DFT results

Rb2GeF2Cl4 (space group C2/m, No. 12); r2SCAN0; unit cell volume: 454.7 Å³; number of formula units Z: 2
CaPdO3 (space group R-3, No. 148); HSE; unit cell volume (hexagonal axes): 374.1 Å³; number of atoms in the cell: 30
hexagonal close-packed Ti; EAM (force field); unit cell volume: 35.73 Å³; number of atoms in the cell: 2; volume per atom: 17.86 Å³
vacancy-ordered double perovskite Cs2SnBr6 (space group Fm-3m); r²SCAN; unit cell volume: 1327 Å³; number of formula units Z: 4; volume per atom: 36.86 Å³
Mg4Cl5F3 (space group P-43m); GGA-PBEsol; unit cell volume (Z = 1): 201.7 Å³
βII-Li3VO4; r²SCAN; unit cell volume: 167.5 Å³; number of atoms in the cell: 16; volume per atom: 10.47 Å³
CaAgPaS4 (space group Imma, No. 74); r2SCAN+rVV10; unit cell volume (Z = 4): 707.3 Å³; volume per atom: 25.26 Å³
AgPd2Sn (space group P4mm); r2SCAN-L; unit cell volume (4 atoms): 71.35 Å³
ordered Ga0.5Al0.5N (space group P3m1, No. 156); PET-OMat-S+D3(BJ) (machine-learned potential); unit cell volume: 43.81 Å³; number of atoms in the cell: 4
TmCo9Sn4 (space group I4/mcm, No. 140); GGA-PBE; unit cell volume (56 atoms): 844.5 Å³
Co2TeO6 (space group R-3, No. 148); r2SCAN+U+rVV10; unit cell volume (hexagonal axes): 290.5 Å³; number of formula units Z: 3; volume per atom: 10.76 Å³
Ca2RhAl3 (space group R-3m); r²SCAN; unit cell volume (hexagonal axes, Z = 3): 352.4 Å³; volume per atom: 19.58 Å³